Simulation summary

Within r2SCAN+rVV10, tetragonal BaSc₂Bi₂S in P4/mmm is found to have an occupation n_6p per Bi atom of 4.1, an occupied Bi 6p band centre relative to EF of -2.70 eV, an occupation n_3p per S atom of 4.8 and an occupied S 3p band centre relative to EF of -5.36 eV. monoclinic V₂OF₇ in Cm was studied in r2SCAN+U+rVV10, where its occupation n_3d per V atom equals 2.7, its mean energy of the filled vanadium 3d states measured from the valence band edge equals -4.50 eV, its occupation n_2p per O atom equals 4.4, its mean energy of the filled oxygen 2p states measured from the valence band edge equals -3.03 eV, its occupation n_2p per F atom equals 5.5 and its mean energy of the filled fluorine 2p states measured from the valence band edge equals -4.22 eV. monoclinic LaCuMgFeO₆ in Pc was studied in r2SCAN+U, where its occupation n_3d per Fe atom equals 5.6, its mean energy of the filled iron 3d states measured from the valence band edge equals -5.47 eV, its occupation n_2p per O atom equals 5.0 and its mean energy of the filled oxygen 2p states measured from the valence band edge equals -2.46 eV. cubic PdInGe in F-43m was studied in DFT-r2SCAN, where its occupation n_4d per Pd atom equals 9.3, its occupied Pd 4d band centre relative to EF equals -3.72 eV, its occupation n_5s per In atom equals 1.1, its occupied In 5s band centre relative to EF equals -5.88 eV, its occupation n_5p per In atom equals 1.8 and its occupied In 5p band centre relative to EF equals -3.98 eV. Within DFT-r2SCAN, monoclinic Ba₃Mg₇In₄ in C2/m is found to have an occupation n_5p per Ba atom of 6.0, an occupied Ba 5p band centre relative to EF of -13.76 eV, an occupation n_5s per In atom of 1.7, an occupied In 5s band centre relative to EF of -5.37 eV, an occupation n_5p per In atom of 3.6 and an occupied In 5p band centre relative to EF of -1.47 eV. Within DFT-r2SCAN, monoclinic ScNiZn₁₁ in C2/m is found to have an occupation n_3d per Sc atom of 2.3, an occupied Sc 3d band centre relative to EF of -1.59 eV, an occupation n_3d per Ni atom of 9.1, an occupied Ni 3d band centre relative to EF of -1.86 eV, an occupation n_3d per Zn atom of 10 and an occupied Zn 3d band centre relative to EF of -7.74 eV. orthorhombic Au₃Sb in Pmmn was studied in DFT-r2SCAN, where its occupation n_5d per Au atom equals 9.7, its occupied Au 5d band centre relative to EF equals -4.39 eV, its occupation n_5s per Sb atom equals 1.9, its occupied Sb 5s band centre relative to EF equals -9.30 eV, its occupation n_5p per Sb atom equals 3.3 and its occupied Sb 5p band centre relative to EF equals -3.89 eV. Within DFT-r2SCAN, YMg2Zn9 in R-3m is found to have an occupation n_4d per Y atom of 3.0, an occupied Y 4d band centre relative to EF of -2.45 eV, an occupation n_3d per Zn atom of 10 and an occupied Zn 3d band centre relative to EF of -7.92 eV. triclinic C₂₀H₁₇ClN₂O₄ in P1 was studied in r2SCAN+rVV10, where its occupation n_2p per C atom equals 2.8, its mean energy of the filled carbon 2p states measured from the valence band edge equals -4.35 eV, its occupation n_1s per H atom equals 0.7, its mean energy of the filled hydrogen 1s states measured from the valence band edge equals -5.36 eV, its occupation n_2p per O atom equals 4.7 and its mean energy of the filled oxygen 2p states measured from the valence band edge equals -3.09 eV. Within DFT-r2SCAN, orthorhombic SrCeAg₂F₈ in Pmmm is found to have an occupation n_2p per F atom of 5.6 and a mean energy of the filled fluorine 2p states measured from the valence band edge of -3.88 eV. rhombohedral La₄Zn₃In in R-3m was studied in DFT-r2SCAN, where its occupation n_5d per La atom equals 2.5, its occupied La 5d band centre relative to EF equals -1.58 eV, its occupation n_4f per La atom equals 0.1, its occupied La 4f band centre relative to EF equals -0.94 eV, its occupation n_3d per Zn atom equals 9.9 and its occupied Zn 3d band centre relative to EF equals -7.18 eV. Na2Ca3Br8 in C2/m was studied in r2SCAN+rVV10, where its occupation n_4p per Br atom equals 5.7 and its mean energy of the filled bromine 4p states measured from the valence band edge equals -1.08 eV. Within DFT-r2SCAN, FeCuAl2 in Fm-3m is found to have an occupation n_3d per Fe atom of 7.1, an occupied Fe 3d band centre relative to EF of -2.00 eV, an occupation n_3d per Cu atom of 9.7, an occupied Cu 3d band centre relative to EF of -4.38 eV, an occupation n_3p per Al atom of 2.5 and an occupied Al 3p band centre relative to EF of -4.44 eV. Within DFT-r2SCAN, tetragonal EuAgSeF in P4/nmm is found to have an occupation n_4d per Ag atom of 9.8, an occupied Ag 4d band centre relative to EF of -5.46 eV, an occupation n_5d per Eu atom of 0.9, an occupied Eu 5d band centre relative to EF of -5.47 eV, an occupation n_4f per Eu atom of 6.7 and an occupied Eu 4f band centre relative to EF of -0.12 eV. Hf2VPd4As4 in Pm was studied in DFT-r2SCAN, where its occupation n_5d per Hf atom equals 3.0, its occupied Hf 5d band centre relative to EF equals -3.14 eV, its occupation n_3d per V atom equals 3.9, its occupied V 3d band centre relative to EF equals -1.78 eV, its occupation n_4d per Pd atom equals 9.2 and its occupied Pd 4d band centre relative to EF equals -3.71 eV. Sc2Ni4GaGe3 in P-4m2 was studied in DFT-r2SCAN, where its occupation n_4p per Ga atom equals 2.4, its occupied Ga 4p band centre relative to EF equals -4.03 eV, its occupation n_4s per Ge atom equals 1.4, its occupied Ge 4s band centre relative to EF equals -9.41 eV, its occupation n_4p per Ge atom equals 3.2 and its occupied Ge 4p band centre relative to EF equals -3.70 eV.